Computed values

Formula & Symmetry & Functional & Remark & Result \\
\hline
K2HfS3 & P63/mcm & r2SCAN & - & magnetic moment 0.00 μB/formula unit \\
Ag3Sc2V3O12 & Ia-3d & r2SCAN & - & magnetic moment per formula unit 0.00 μB \\
monoclinic ZrVO4 & #12 & r2SCAN+U & - & magnetic moment 0.00 μB per formula unit \\
monoclinic Pb2Mn2S3Te & #6 & r2SCAN & not the ground state & magnetic moment 10.0 μB/formula unit \\
orthorhombic Mg3Cu2O5 & #71 & PBEsol+D3(BJ)+U & another spin order may be lower & total spin moment 2.0 μB/formula unit \\
monoclinic FeNbO4 & P2/c & HSE06 & - & magnetic moment 0.00 μB/formula unit \\
triclinic TlSeS2 & #1 & vdW-DF3-opt2 & - & net moment per formula unit 0.00 μB \\
monoclinic K3Ca2PuO6 & #12 & r2SCAN+U & - & magnetic moment per formula unit 3.0 μB \\
tetragonal Zr2ZnAs & #129 & r2SCAN & the magnetic order is undecided & total spin moment 0.2 μB/formula unit \\
cubic Mn2TiSi & #225 & r2SCAN & - & magnetic moment per formula unit 2.0 μB \\
orthorhombic WV3O8 & #65 & LDA & other calculations of this phase find no net moment & net magnetic moment 4.78 μB/formula unit \\
2H-MoSe2 & #194 & optB86b-vdW & - & total spin moment 0.00 μB/formula unit \\
orthorhombic Cs4MgZn5Te8 & #23 & r2SCAN & - & net magnetic moment 0.00 μB per formula unit \\
SrCaRu2O6 & Imm2 & HSEsol & another spin order may be lower & total magnetic moment 4.0 μB per formula unit \\
cubic Ni7O8 & #225 & r2SCAN+U & - & total magnetization 0.00 μB per formula unit \\
rhombohedral LiGdOSe & #166 & r2SCAN & - & total spin moment per formula unit 0.00 μB \\
orthorhombic CeRhAs & #62 & r2SCAN+D3 & in its own antiferromagnetic order & magnetic moment 0.00 μB/formula unit \\
hexagonal GaGeAsSe & #186 & r2SCAN+rVV10 & - & magnetic moment 0.00 μB/formula unit \\
tetragonal NaKNiF4 & #107 & PBE+U & another spin order may be lower & total magnetic moment 2.00 μB per formula unit \\
tetragonal Rb2BaNb2O7 & #139 & r2SCAN+rVV10 & - & total magnetic moment 0.00 μB per formula unit \\
cubic Sc3GeB & #221 & r2SCAN & - & magnetic moment 0.00 μB/formula unit \\
monoclinic CuHgIO6 & #12 & r2SCAN+rVV10 & - & net magnetic moment 0.00 μB per formula unit \\
tetragonal Rb4AgScF10 & #123 & r2SCAN+rVV10 & - & total magnetic moment 0.00 μB/formula unit \\
Sc3ZrN & P21/m & r2SCAN & the magnetic order is undecided & magnetic moment per formula unit 0.00 μB \\